alpha-Al2O3 (R-3c) by AMSET without the carriers' screening of phonons (r2SCAN's bands fitted to HSE06's, with spin-orbit coupling) -> μp at 600 K from AMSET 2 cm2/V·s, p-type PF_max (AMSET, 600 K) 6.6 μW/(cm K²), AMSET-predicted Seebeck coefficient α at nh = 10¹⁹ cm⁻³ and T = 600 K 571 μV/K, peak p-type ZT at 600 K with an assumed lattice thermal conductivity 0.35, μh (AMSET, 600 K, second-best axis) 2 cm2/V·s, intrinsic hole–polar-phonon scattering rate at 600 K 266.6 per ps